Compound & Method & Remark & Result \\
\hline
a-In$_{0.67}$Al$_{0.33}$O$_{1.5}$ & r2SCAN+rVV10 & a learned potential made the glass & c$_{v}$ (harmonic, 100 K) 0.176 J g⁻¹ K⁻¹; c$_{v}$ (harmonic, 150 K) 0.262 J g⁻¹ K⁻¹; c$_{v}$ (harmonic, 200 K) 0.331 J g⁻¹ K⁻¹; c$_{v}$ (harmonic, 250 K) 0.384 J g⁻¹ K⁻¹; c$_{v}$ (harmonic, 300 K) 0.423 J g⁻¹ K⁻¹; c$_{v}$ (harmonic, 400 K) 0.474 J g⁻¹ K⁻¹ \\
amorphous aluminum silicon boron oxynitride (Si/(Al+Si+B) = 0.18, B/(Al+Si+B) = 0.08, N/(N+O) = 0.34) & r2SCAN+rVV10 & a learned potential made the glass & c$_{v}$ (harmonic, 100 K) 0.211 J g⁻¹ K⁻¹; c$_{v}$ (harmonic, 150 K) 0.380 J g⁻¹ K⁻¹; c$_{v}$ (harmonic, 200 K) 0.534 J g⁻¹ K⁻¹; c$_{v}$ (harmonic, 250 K) 0.663 J g⁻¹ K⁻¹; c$_{v}$ (harmonic, 300 K) 0.769 J g⁻¹ K⁻¹; c$_{v}$ (harmonic, 400 K) 0.920 J g⁻¹ K⁻¹ \\
amorphous Hf61Zr21La18 oxide & r2SCAN+rVV10 & a learned potential made the glass & c$_{v}$ (harmonic, 100 K) 0.132 J g⁻¹ K⁻¹; c$_{v}$ (harmonic, 150 K) 0.196 J g⁻¹ K⁻¹; c$_{v}$ (harmonic, 200 K) 0.244 J g⁻¹ K⁻¹; c$_{v}$ (harmonic, 250 K) 0.280 J g⁻¹ K⁻¹; c$_{v}$ (harmonic, 300 K) 0.306 J g⁻¹ K⁻¹; c$_{v}$ (harmonic, 400 K) 0.338 J g⁻¹ K⁻¹ \\
a-Ca$_{0.4}$Al$_{0.38}$Si$_{0.22}$O$_{1.41}$ & r2SCAN+rVV10 & a learned potential made the glass & c$_{v}$ (harmonic, 100 K) 0.284 J g⁻¹ K⁻¹; c$_{v}$ (harmonic, 150 K) 0.443 J g⁻¹ K⁻¹; c$_{v}$ (harmonic, 200 K) 0.570 J g⁻¹ K⁻¹; c$_{v}$ (harmonic, 250 K) 0.670 J g⁻¹ K⁻¹; c$_{v}$ (harmonic, 300 K) 0.748 J g⁻¹ K⁻¹; c$_{v}$ (harmonic, 400 K) 0.857 J g⁻¹ K⁻¹ \\
amorphous La53Si30Ta17 oxide & r2SCAN+rVV10 & a learned potential made the glass & c$_{v}$ (harmonic, 100 K) 0.171 J g⁻¹ K⁻¹; c$_{v}$ (harmonic, 150 K) 0.243 J g⁻¹ K⁻¹; c$_{v}$ (harmonic, 200 K) 0.296 J g⁻¹ K⁻¹; c$_{v}$ (harmonic, 250 K) 0.337 J g⁻¹ K⁻¹; c$_{v}$ (harmonic, 300 K) 0.367 J g⁻¹ K⁻¹; c$_{v}$ (harmonic, 400 K) 0.409 J g⁻¹ K⁻¹ \\
amorphous Fe$_{0.61}$B$_{0.2}$P$_{0.19}$ alloy & r2SCAN & a learned potential made the glass & c$_{v}$ (harmonic, 100 K) 0.237 J g⁻¹ K⁻¹; c$_{v}$ (harmonic, 150 K) 0.348 J g⁻¹ K⁻¹; c$_{v}$ (harmonic, 200 K) 0.419 J g⁻¹ K⁻¹; c$_{v}$ (harmonic, 250 K) 0.465 J g⁻¹ K⁻¹; c$_{v}$ (harmonic, 300 K) 0.496 J g⁻¹ K⁻¹; c$_{v}$ (harmonic, 400 K) 0.532 J g⁻¹ K⁻¹ \\
amorphous B69Mg21Si10 oxide & r2SCAN+rVV10 & a learned potential made the glass & c$_{v}$ (harmonic, 100 K) 0.316 J g⁻¹ K⁻¹; c$_{v}$ (harmonic, 150 K) 0.484 J g⁻¹ K⁻¹; c$_{v}$ (harmonic, 200 K) 0.632 J g⁻¹ K⁻¹; c$_{v}$ (harmonic, 250 K) 0.760 J g⁻¹ K⁻¹; c$_{v}$ (harmonic, 300 K) 0.870 J g⁻¹ K⁻¹; c$_{v}$ (harmonic, 400 K) 1.05 J g⁻¹ K⁻¹ \\
a-Se$_{0.44}$Ge$_{0.32}$S$_{0.24}$ & r2SCAN+rVV10 & a learned potential made the glass & c$_{v}$ (harmonic, 500 K) 0.368 J g⁻¹ K⁻¹; c$_{v}$ (harmonic, 600 K) 0.371 J g⁻¹ K⁻¹ \\
amorphous Fe$_{0.58}$Nb$_{0.2}$Cr$_{0.11}$Sc$_{0.11}$ alloy & r2SCAN & a learned potential made the glass & c$_{v}$ (harmonic, 500 K) 0.396 J g⁻¹ K⁻¹; c$_{v}$ (harmonic, 600 K) 0.399 J g⁻¹ K⁻¹ \\
amorphous Mg-Zn alloy (30 at.% Zn, balance Mg) & r2SCAN & a learned potential made the glass; some cells are partly ordered & c$_{v}$ (harmonic, 500 K) 0.666 J g⁻¹ K⁻¹; c$_{v}$ (harmonic, 600 K) 0.671 J g⁻¹ K⁻¹ \\
amorphous Sb38Ge29Se33 & r2SCAN+rVV10 & a learned potential made the glass & c$_{v}$ (harmonic, 500 K) 0.263 J g⁻¹ K⁻¹; c$_{v}$ (harmonic, 600 K) 0.264 J g⁻¹ K⁻¹ \\
amorphous Co$_{0.66}$B$_{0.27}$Fe$_{0.07}$ alloy & r2SCAN & a learned potential made the glass & c$_{v}$ (harmonic, 500 K) 0.509 J g⁻¹ K⁻¹; c$_{v}$ (harmonic, 600 K) 0.520 J g⁻¹ K⁻¹ \\
amorphous Zr$_{0.39}$Cu$_{0.33}$Ti$_{0.28}$ alloy & r2SCAN & a learned potential made the glass; some cells are partly ordered & c$_{v}$ (harmonic, 100 K) 0.239 J g⁻¹ K⁻¹; c$_{v}$ (harmonic, 150 K) 0.294 J g⁻¹ K⁻¹; c$_{v}$ (harmonic, 200 K) 0.319 J g⁻¹ K⁻¹; c$_{v}$ (harmonic, 250 K) 0.331 J g⁻¹ K⁻¹; c$_{v}$ (harmonic, 300 K) 0.339 J g⁻¹ K⁻¹; c$_{v}$ (harmonic, 400 K) 0.346 J g⁻¹ K⁻¹ \\
a-Nb$_{0.34}$Zr$_{0.3}$Y$_{0.2}$Sc$_{0.16}$O$_{1.99}$ & r2SCAN+rVV10 & a learned potential made the glass & c$_{v}$ (harmonic, 500 K) 0.575 J g⁻¹ K⁻¹; c$_{v}$ (harmonic, 600 K) 0.594 J g⁻¹ K⁻¹ \\
amorphous Fe64Ni18B10P8 & r2SCAN & a learned potential made the glass & c$_{v}$ (harmonic, 100 K) 0.242 J g⁻¹ K⁻¹; c$_{v}$ (harmonic, 150 K) 0.337 J g⁻¹ K⁻¹; c$_{v}$ (harmonic, 200 K) 0.391 J g⁻¹ K⁻¹; c$_{v}$ (harmonic, 250 K) 0.423 J g⁻¹ K⁻¹; c$_{v}$ (harmonic, 300 K) 0.443 J g⁻¹ K⁻¹; c$_{v}$ (harmonic, 400 K) 0.466 J g⁻¹ K⁻¹ \\
a-Hf$_{0.55}$Si$_{0.26}$Al$_{0.19}$O$_{1.91}$ & r2SCAN+rVV10 & a learned potential made the glass & c$_{v}$ (harmonic, 500 K) 0.438 J g⁻¹ K⁻¹; c$_{v}$ (harmonic, 600 K) 0.458 J g⁻¹ K⁻¹ \\
a-Hf$_{0.39}$Al$_{0.21}$La$_{0.2}$Ti$_{0.2}$O$_{1.79}$ & r2SCAN+rVV10 & a learned potential made the glass & c$_{v}$ (harmonic, 100 K) 0.149 J g⁻¹ K⁻¹; c$_{v}$ (harmonic, 150 K) 0.226 J g⁻¹ K⁻¹; c$_{v}$ (harmonic, 200 K) 0.287 J g⁻¹ K⁻¹; c$_{v}$ (harmonic, 250 K) 0.333 J g⁻¹ K⁻¹; c$_{v}$ (harmonic, 300 K) 0.367 J g⁻¹ K⁻¹; c$_{v}$ (harmonic, 400 K) 0.412 J g⁻¹ K⁻¹ \\
a-Hf$_{0.78}$Mg$_{0.22}$O$_{1.78}$ & r2SCAN+rVV10 & a learned potential made the glass & c$_{v}$ (harmonic, 500 K) 0.358 J g⁻¹ K⁻¹; c$_{v}$ (harmonic, 600 K) 0.370 J g⁻¹ K⁻¹ \\
amorphous Al69Si31 oxide & r2SCAN+rVV10 & a learned potential made the glass & c$_{v}$ (harmonic, 500 K) 1.00 J g⁻¹ K⁻¹; c$_{v}$ (harmonic, 600 K) 1.06 J g⁻¹ K⁻¹ \\
a-Ta$_{0.54}$Ti$_{0.36}$Bi$_{0.1}$O$_{2.22}$ & r2SCAN+rVV10 & a learned potential made the glass & c$_{v}$ (harmonic, 100 K) 0.145 J g⁻¹ K⁻¹; c$_{v}$ (harmonic, 150 K) 0.217 J g⁻¹ K⁻¹; c$_{v}$ (harmonic, 200 K) 0.273 J g⁻¹ K⁻¹; c$_{v}$ (harmonic, 250 K) 0.315 J g⁻¹ K⁻¹; c$_{v}$ (harmonic, 300 K) 0.347 J g⁻¹ K⁻¹; c$_{v}$ (harmonic, 400 K) 0.388 J g⁻¹ K⁻¹ \\
a-Hf$_{0.82}$Zr$_{0.1}$La$_{0.08}$O$_{1.96}$ & r2SCAN+rVV10 & a learned potential made the glass & c$_{v}$ (harmonic, 500 K) 0.334 J g⁻¹ K⁻¹; c$_{v}$ (harmonic, 600 K) 0.345 J g⁻¹ K⁻¹ \\
a-Al$_{0.59}$Sc$_{0.34}$Hf$_{0.07}$O$_{1.54}$ & r2SCAN+rVV10 & a learned potential made the glass & c$_{v}$ (harmonic, 500 K) 0.792 J g⁻¹ K⁻¹; c$_{v}$ (harmonic, 600 K) 0.828 J g⁻¹ K⁻¹ \\